a PtRh/a-ZrO2 stack was studied in r2SCAN (remark: a learned potential made the glass; this method failed a lab check: effective work function on HfO₂), where its effective work function equals 4.947 eV. Within r2SCAN, Sr2MgAu2 [Immm] is found to have an energy of formation of -0.7 eV/atom. Within r²SCAN+rVV10 with HSE06 band edges, rhombohedral Y6WO12(01-12) on monoclinic Ba3P14(010) is found to have a valence offset (film less substrate) of -2.42 eV and a conduction offset (film less substrate) of -0.44 eV. Cr5Ge [P-3m1] was studied in r2SCAN, where its largest atomic moment equals 2.67 μB, its magnetisation equals 0.30 T and its size of the spin polarisation at Fermi level equals 88 %.